[r2SCAN+U] Tl4Ni7P6O24 [Cm]: formation energy per atom = -1.94 eV atom⁻¹
[r2SCAN] MoTe [P63/m]: formation energy per atom = -0.26 eV atom⁻¹
[r2SCAN] Pd3Sn4 [Ibam], no spin: formation energy per atom = -0.34 eV atom⁻¹
[r2SCAN+U] YCu3Pt4O12 [Im-3]: formation energy per atom = -1.09 eV atom⁻¹
[r2SCAN] Ru2Zr3Si4 [C2/m]: formation energy per atom = -0.88 eV atom⁻¹
[r2SCAN] Ti9Se2 [Pbam]: formation energy per atom = -0.51 eV atom⁻¹
[PET-MAD-S 1.6 (machine-learned potential)] SnGe4Se2Te3 [R3m] (remark: doubtful: it relaxed to a cell whose proportions differ from the given one's by over 8%): formation energy per atom = -0.11 eV atom⁻¹
[r2SCAN+rVV10] ordered Hf0.5Zr0.5S3 [Pm]: formation energy per atom = -1.42 eV atom⁻¹
[r2SCAN] pseudocubic Si3P4 [P-43m]: formation energy per atom = -0.14 eV atom⁻¹
[HSE06] potassium chlorate(VII) (KClO4) [Pnma]: formation energy per atom = -0.63 eV atom⁻¹; vs measured: formation enthalpy = -0.74753 eV/atom (298 K)
[r2SCAN] ZrTi2Ni3PdAs4 [Pm]: formation energy per atom = -0.79 eV atom⁻¹
[PET-OMat-S (machine-learned potential)] Li2InGaTe4 [I-42m]: formation energy per atom = -0.63 eV atom⁻¹
[SCAN+rVV10] Ge3Si4C3 [R3m] (remark: doubtful: it includes the strain energy of another functional's geometry): formation energy per atom = 0.46 eV atom⁻¹
[r2SCAN] Y2GaAl [P21/m]: formation energy per atom = -0.62 eV atom⁻¹
[LDA] Cu2ZnGeSe4 [I-4] (remark: doubtful: it includes the strain energy of another functional's geometry): formation energy per atom = -0.33 eV atom⁻¹
[AM05] Ta2Ba3Se9 [P21/c]: formation energy per atom = -1.27 eV atom⁻¹
[r2SCAN] SnPd8 [I4/mmm]: formation energy per atom = -0.24 eV atom⁻¹
[r2SCAN+rVV10] Zn2CdMg2Se5 [Imm2]: formation energy per atom = -1.04 eV atom⁻¹
[MS-B86bl] Ge2C [I-4m2]: formation energy per atom = 0.53 eV atom⁻¹
[MS-B86bl] Hg3TeSe2 [Pm] (remark: doubtful: it includes the strain energy of another functional's geometry): formation energy per atom = -0.18 eV atom⁻¹
[HSE06] NbYSi [P4/nmm] (remark: doubtful: it includes the strain energy of another functional's geometry): formation energy per atom = -0.74 eV atom⁻¹
[r2SCAN] In3Tm [Pm-3m]: formation energy per atom = -0.48 eV atom⁻¹
[TPSS] Ni3Ru2Ca [P6/mmm] (remark: doubtful: it includes the strain energy of another functional's geometry): formation energy per atom = 0.22 eV atom⁻¹
[r2SCAN+D3(BJ)] digallium pentatelluride (Ga2Te5) [Cmc21]: formation energy per atom = -0.28 eV atom⁻¹